Calculated properties

## MnFePo2 [Pccm]
r²SCANh results
r2SCANh band gap: 1.26 eV
ΔE<sub>g</sub> (smallest vertical gap minus band gap, r²SCANh): 0.03 eV